Computed values

monoclinic Hg2Ge2SeS (space group P21/m) by HSE (remark: doubtful: it includes the strain energy of another functional's geometry) → ΔE relative to the Pmm2 configuration -2.028 meV/atom